| crystal | space group | system | functional | remark | result |
|---|---|---|---|---|---|
| orthorhombic perovskite CuSeO3 | - | (001) slab, O-terminated, with 2 O beneath | DFT (r2SCAN) | - | surface energy σ 0.23 J/m^2 |
| Ba2AgAuBi2 | P-6m2 | - | r²SCAN+rVV10 | - | average net Bader charge per Ba atom 1.33 e; average net Bader charge per Ag atom -0.37 e; average net Bader charge per Au atom -0.81 e; average net Bader charge per Bi atom -0.74 e |
| NiSb2/AlN(10-10) Schottky junction | - | - | r²SCAN with HSE06 band edges | this method failed its lab check | n-type barrier height 2.82 eV; p-type barrier height 2.78 eV |
| Li3SmY2Se6 | C2/m | - | r²SCAN shifted to the HSE06 gap | - | n(589 nm, E ⊥ ab) 2.54; index of refraction for a-polarized light (589 nm) 2.68; RI at 589 nm (along b) 2.68 |
| CoPd3 | Pm-3m | - | DFT (r2SCAN) | - | ratio of absorption cross-section to particle volume for a small sphere suspended in water at wavelengths of 400 to 700 nm 14 μm²/μm³; ratio of absorption cross-section to particle volume for a small sphere suspended in water at wavelengths of 700 to 1350 nm 3.6 μm²/μm³ |
| ScZr2Rh4Zn | R-3m | +3% biaxial strain in the (11-20) plane, other dimensions held | DFT-PBEsol | - | electronic density of states near the Fermi level (within about 0.2 eV) 0.649 states/eV per atom; ΔE vs. the undeformed cell 31.10 meV per atom; mean in-plane stress σ_∥ (positive = tensile) 9.858 GPa |
| MgHfPdIn | F-43m | - | DFT (r2SCAN) | - | volume per atom 19.0 Å³/atom |
| GdMg2MnH8 | P-3m1 | - | hybrid DFT (HSE06) | - | calculated smallest valence-to-conduction band separation at the same k-point 2.28 eV |
| Ni5Ir | P-62m | - | DFT (r2SCAN) | - | L* (CIELAB colour) 86; a* (CIELAB colour) 0.00; color parameter b* 1; C* 1 |
| Pd15P2 | R-3 | - | DFT (r2SCAN) | - | unscreened intraband plasma energy 3.12 eV; minimum unscreened ħω_p over polarizations 3.01 eV; −ε_1/ε_2 at 633 nm 0.40; fraction of incident sunlight absorbed by an opaque specimen 37 %; luminous transmittance T_lum for a 10 nm thin film 23 %; spectral extent of optical hyperbolicity 0.00 eV |
| HgMn(SCN)4 | I-4 | - | DFT (r2SCAN) | - | magnetic moment per atom 0.00 μB/atom |
| CuMg2AlS4 | I-4 | - | DFT-PBEsol | without LO-TO splitting | top zone-centre optical mode 434 cm^-1 |
| Ni3IrSb8 | P2/m | - | DFT (r2SCAN) | - | unscreened intraband plasma energy 3.66 eV; minimum unscreened ħω_p over polarizations 2.83 eV; lowest plasmon energy 17.42 eV; fraction of incident sunlight absorbed by an opaque specimen 43 %; luminous transmittance T_lum for a 10 nm thin film 14 %; spectral extent of optical hyperbolicity 0.00 eV |
| BaIr2Si9 | C2/c | (010) slab, terminated by a half layer of Si, with Ba beneath, from the bulk band edges | hybrid DFT (HSE06) | - | surface electron affinity (EA) 4.13 eV |
| Cu2MnSnTe3S | Cm | - | r²SCAN+rVV10 | - | average phonon wavenumber 139 cm^-1; Debye temperature from the mean lattice vibrational frequency 266 K; max. phononic bandgap width 77 cm^-1; ZPVE 25.8 meV per atom; constant-volume specific heat (Cv, 298 K) 0.266 J/(g K) |
| amorphous Ni85W8Zr7 | - | - | DFT (r2SCAN) | a learned potential made the glass | gravimetric density 10.026 g/cm³; E_form -0.005 eV/atom |
| Tl2AgCuSe4 | I-4 | - | r²SCAN+rVV10 | - | mean Bader atomic volume of thallium 26.8 Å3; mean Bader atomic volume of silver 23.6 Å3; mean Bader atomic volume of copper 15.3 Å3; mean Bader atomic volume of selenium 30.7 Å3 |
| Ba3Sb2O6 | P-1 | - | r²SCAN + spin-orbit coupling | - | r2SCAN band gap with spin-orbit coupling 3.17 eV |
| Sr3Ir2Sb3 | Cmcm | - | r²SCAN+rVV10 | - | ratio of absorption cross-section to particle volume for a small sphere suspended in water at wavelengths of 400 to 700 nm 20 μm²/μm³; ratio of absorption cross-section to particle volume for a small sphere suspended in water at wavelengths of 700 to 1350 nm 9.1 μm²/μm³ |
| Rb4MoF10 | Cm | - | hybrid DFT (HSE06) | - | calculated smallest valence-to-conduction band separation at the same k-point 2.57 eV; calculated energy gap including spin-orbit interaction 2.56 eV |
| NaScSTe | Cc | - | PET-MAD-S 1.6+D3(BJ) (machine-learned potential) | without LO-TO splitting | top zone-centre optical mode 319 cm^-1 |
| Al0.625Ga0.375Sb/GaSb on InAs(001) | - | - | HSE06 + spin-orbit coupling | - | barrier height for electrons going from the first layer to the second layer -0.398 eV; barrier height for holes going from the first layer to the second layer -0.273 eV; calculated bandgap of the first layer 1.282 eV; calculated bandgap of the second layer 0.610 eV |
| Hf2Si | I4/mcm | - | hybrid DFT (HSE06) | - | calculated electronic band gap 0.00 eV |
| film of monoclinic Ga2O3(100) on InGaAs2(001) [zincblende (100)] | - | - | r²SCAN+rVV10 | - | work per unit area to separate the interface into two free surfaces 0.575 J/m^2; shortest distance across the interface 2.05 Å; interfacial dipole shift -0.252 eV |